Calculated properties

| crystal | symmetry | theory | result |
|---|---|---|---|
| GdAg2 intermetallic | I4/mmm, #139 | r²SCAN | E_hull 0.0 meV atom⁻¹; cohesive energy 3.50 eV/atom; DOS(EF) 0.36 per eV per atom; band-structure Sommerfeld coefficient γ_band 2.58 mJ/(mol K²); ρ_calc 9.49 g/cm³ |
| Ca3MgZn3 intermetallic | C2/m, #12 | r²SCAN | E_hull 23 meV atom⁻¹; cohesive energy 1.99 eV/atom; DOS(EF) 0.69 per eV per atom; band-structure Sommerfeld coefficient γ_band 11.34 mJ/(mol K²); ρ_calc 3.13 g/cm³ |
| Sc4Ni2Zn intermetallic | R-3m, #166 | r²SCAN | E_hull 73 meV atom⁻¹; cohesive energy 4.17 eV/atom; DOS(EF) 0.63 per eV per atom; band-structure Sommerfeld coefficient γ_band 10.50 mJ/(mol K²); ρ_calc 4.75 g/cm³ |
| BaSrBi | P4/nmm | r²SCAN+rVV10 | E_hull 45 meV atom⁻¹; cohesive energy 3.21 eV/atom; DOS(EF) 0.04 per eV per atom; band-structure Sommerfeld coefficient γ_band 0.27 mJ/(mol K²); ρ_calc 5.74 g/cm³; formation energy with SOC -0.956 eV/atom |
| Cu3MgNi4O12 | Im-3 | r²SCAN+U | E_hull 92 meV atom⁻¹; DOS(EF) 0.18 per eV per atom; band-structure Sommerfeld coefficient γ_band 8.6 mJ/(mol K²); ρ_calc 5.91 g/cm³ |
| yttrium carbide Y4C7 | P2_1/c, #14 | r²SCAN | E_hull 0.0 meV atom⁻¹; cohesive energy 6.79 eV/atom; DOS(EF) 0.005 per eV per atom; band-structure Sommerfeld coefficient γ_band 0.13 mJ/(mol K²); ρ_calc 4.58 g/cm³ |
| ScCoAs2 | P4/nmm | r²SCAN | E_hull 134 meV atom⁻¹; cohesive energy 4.39 eV/atom; DOS(EF) 0.56 per eV per atom; band-structure Sommerfeld coefficient γ_band 5.24 mJ/(mol K²); ρ_calc 6.46 g/cm³ |
| Ba2Mn2O5 | Imma | r²SCAN+U | vibrational contribution to the entropy at 50 K 20.7 J/(mol K); vibrational contribution to the entropy at 100 K 68.4 J/(mol K); vibrational contribution to the entropy at 200 K 162.9 J/(mol K); vibrational contribution to the entropy at 298 K 235.8 J/(mol K); vibrational contribution to the entropy at 600 K 380.7 J/(mol K); vibrational contribution to the entropy at 1000 K 492.3 J/(mol K) |